{"formula": "CdCu2ZnO4", "sg": "Cmmm", "xc": "DFT-LDA", "volume of the conventional unit cell [Å³]": 158.1, "number of formula units Z": 2, "volume per atom [Å³]": 9.879}